Computed values

Compound & Method & Separation work [J/m2] & Shortest distance across the interface [angstrom] & Potential step due to the interface dipole [eV] \\
\hline
P-3m1 Cs2PtC2(10-10) on F-43m BeTe(110) & r2SCAN+rVV10 & 0.230 & 3.85 & -1.49 \\